Computed values

* tetragonal barium strontium niobium oxide BaSrNb4O12 (space group P4/mmm, tetragonal): r²SCAN linear pressure coefficient of E_g 11.2 meV/GPa, calculated dE_g/d ln V -2.27 eV, modulus of hydrostatic compression 203 GPa